First-principles data

La₂CdTe₄ (I4̄2d) by DFT-PBE -> conventional cell volume (Z = 4) 912.4 Å³
CaMnCoP₂ (I4̄m2) by DFT-PBEsol -> conventional cell volume (Z = 2) 140.1 Å³
CuCrO₂ (C2/m) by CHGNet 0.3.0 (machine-learned potential) (remark: doubtful) -> conventional cell volume 91.90 Å³, number of formula units Z 2, volume per atom 11.49 Å³
WCrO₆ (P4mm) by LDA+U (remark: doubtful: it relaxed to a cell whose proportions differ from the given one's by over 8%) -> conventional cell volume (8 atoms) 101.9 Å³, volume per atom 12.73 Å³